Simulation summary

r²SCAN run on Pd9ScY2 [#123] finished: G-modulus = 57.9 GPa, elastic modulus (E) = 153 GPa, Poisson's ratio σ = 0.32, crystal density = 9.79 g cm⁻³, bulk modulus = 144 GPa, elastic anisotropy (universal index) = 0.51
r²SCAN run on Al2Rh2CoFeHf2 [#115] finished: G-modulus = 105 GPa, elastic modulus (E) = 266 GPa, Poisson's ratio σ = 0.27, crystal density = 10.5 g cm⁻³, bulk modulus = 191 GPa, elastic anisotropy (universal index) = 0.04
r²SCAN run on CdMg5O6 [#12] finished: G-modulus = 108 GPa, elastic modulus (E) = 265 GPa, Poisson's ratio σ = 0.23, crystal density = 4.56 g cm⁻³, bulk modulus = 161 GPa, elastic anisotropy (universal index) = 0.16
r²SCAN run on Ba8IrPt2 [C2/m] finished: G-modulus = 8.9 GPa, elastic modulus (E) = 22.9 GPa, Poisson's ratio σ = 0.28, crystal density = 5.39 g cm⁻³, bulk modulus = 17.1 GPa, elastic anisotropy (universal index) = 0.30
r²SCAN run on Er2SiO4S [Cmce] finished: G-modulus = 70.6 GPa, elastic modulus (E) = 180 GPa, Poisson's ratio σ = 0.27, crystal density = 6.87 g cm⁻³, bulk modulus = 131 GPa, elastic anisotropy (universal index) = 0.26 [lab value: Er2SiO4S (orthorhombic): density 6.742 g/cm³ (single crystal, from X-ray lattice parameters)]
r²SCAN+rVV10 run on In2MoO10Te2 [#14] finished: G-modulus = 29.6 GPa, elastic modulus (E) = 76.2 GPa, Poisson's ratio σ = 0.29, crystal density = 6.12 g cm⁻³, bulk modulus = 53.5 GPa, elastic anisotropy (universal index) = 1.3
r²SCAN run on spinel-type Al2HgSe4 finished: G-modulus = 27 GPa, elastic modulus (E) = 73 GPa
r²SCAN+rVV10 run on Cs2PoBr6 [#225] finished: G-modulus = 8.4 GPa, elastic modulus (E) = 21.3 GPa, Poisson's ratio σ = 0.27, crystal density = 4.82 g cm⁻³, bulk modulus = 15.2 GPa, elastic anisotropy (universal index) = 0.39 [lab value: density 4.75 g/cm³ (face-centered cubic)]